## rhombohedral Fe9O16Si3 in R3m
r²SCAN results
net magnetization: 1.00 μB per atom

## rhombohedral CdHg3Se3Te in R3m
GGA-PBEsol results
calculated E_gap (HOMO-LUMO): 0.000 eV

## monoclinic Al2Te5 in C2/m
HSE06 + SOC results
Seebeck coefficient at zero doping and T = 900 K: -166 uV/K

## triclinic GeSe3Ti in P-1
r2SCAN+rVV10 results
shear modulus G: 21.4 GPa
Young's modulus (Y): 53.6 GPa
Poisson's ratio (μ): 0.25
volumetric mass density: 5.15 g cm⁻³
inverse volume compressibility: 29.8 GPa
elastic anisotropy index Aᵁ: 3.3

## monoclinic Al2Ca3Ge4 in C2/m
r²SCAN results
plasma frequency ωp: 0.40 eV
rms Fermi velocity ⟨v_F²⟩^(1/2): 2.87 ×10⁵ m/s
product of resistivity and mean free path: 961 ×10⁻¹⁶ Ω m²
lowest Drude plasma frequency: 0.24 eV
Drude plasma energy (maximum over directions): 0.50 eV
product of resistivity and electron mean free path along the most favourable axis: 668 ×10⁻¹⁶ Ω m²

## tetragonal As3In5P2 in I-4m2
GFN1-xTB (tight binding) results
remark: without LO-TO splitting
highest Γ-point phonon frequency: 341 cm^-1

## tetragonal BaPdSi2Sn in I4mm
r²SCAN results
nearest-neighbour Pd–Si distance: 2.48 Å
nearest-neighbour Sn–Si distance: 2.78 Å
nearest-neighbour Ba–Sn distance: 3.46 Å

## trigonal AcMn2O6 in P-31m
r2SCAN, with independent particles results
extinction coefficient k of the film at 193 nm: 1.20
thin-film refractive index (n) at λ = 193 nm: 1.28